Computed values

Hf2Pd2Cu2InGa (P-4m2) by r²SCAN -> intraband plasma frequency 4.09 eV, root-mean-square Fermi velocity 5.56 ×10⁵ m/s, electrical resistivity times electron MFP 17.0 ×10⁻¹⁶ Ω m², lowest free-carrier plasma energy 3.84 eV, maximum plasma frequency 4.21 eV, resistivity × MFP along the best axis 16.1 ×10⁻¹⁶ Ω m²
BaBi2Se4 (Cmcm) by HSE06 + SOC -> thermopower S (undoped, c direction, 600 K) -49 uV/K, thermopower S (undoped, c direction, 900 K) -16 uV/K
LaRuIn4 (Cmcm) by r²SCAN -> ε2 at 0.5 eV excluding the intraband (Drude) term 78, ε2 at 0.75 eV excluding the intraband (Drude) term 54, ε2 at 1 eV excluding the intraband (Drude) term 38, ε2 at 1.25 eV excluding the intraband (Drude) term 30, ε2 at 1.5 eV excluding the intraband (Drude) term 24, ε2 at 2 eV excluding the intraband (Drude) term 22
K2EuWO4(PO4) (Ibca) by r²SCAN -> bulk-to-shear modulus ratio 2.38, speed of longitudinal sound waves 4.31 km/s, vt 2.24 km/s, mean acoustic wave velocity 2.50 km/s, θ_Debye 293 K, minimum lattice thermal conductivity 0.76 W m-1 K-1
rhombohedral tricalcium silicate, V_O defect, 3a site, fractional coordinates 0, 0, 0.94, growth limit where the defect forms most readily by r2SCAN with HSE06 band edges (remark: further charges may be stable; The perfect crystal gains by a distortion that a defect or a carrier set off in another calculation, so it is probably unstable at 0 K, and these numbers are for the undistorted form) -> formation energy for EF in the middle of the band gap -0.73 eV
ThMgHg (P-62m) by r²SCAN -> localised surface plasmon Q factor (−ε1/ε2) for 633 nm light 0.58, opaque-surface solar absorptance α_sol 36 %, T_lum (film thickness 10 nm) 22 %, bandwidth of hyperbolic dispersion 0.00 eV, average interband ε₂ between 800 and 2500 nm 51
C16H13BN2 (P2_1) by r2SCAN+rVV10 -> E(VB) − E(VB−1) 0.00 eV
Mg4RhCu3 (P4/mmm) by r²SCAN -> Rh 4d partial density of states at the Fermi level per eV per Rh atom 0.70, Cu 3d partial density of states at the Fermi level per eV per Cu atom 0.082